Simulation summary

Calculations on DyOsB₂ [#62] with r²SCAN, quasi-harmonic to first order, at constant pressure, with the electrons' part, if any yield a heat capacity at constant pressure at 300 K by r2SCAN of 79.2 J/(mol K).

Calculations on NaOH [Pbcm] with r²SCAN+rVV10, quasi-harmonic to first order, at constant pressure yield a heat capacity at constant pressure at 300 K by r2SCAN of 55.2 J/(mol K). Experimentally, NaOH (Cmcm) has a heat capacity of 59.5 J/(mol K) (298 K).

Calculations on KCaBi [#129] with r²SCAN+rVV10, quasi-harmonic to first order, at constant pressure, with the electrons' part, if any yield a heat capacity at constant pressure at 300 K by r2SCAN of 75.0 J/(mol K).

With r²SCAN, quasi-harmonic to first order, at constant pressure, with the electrons' part, if any, we obtain for LiPd₂Ga₃ [#164] a heat capacity at constant pressure at 300 K by r2SCAN of 147.6 J/(mol K).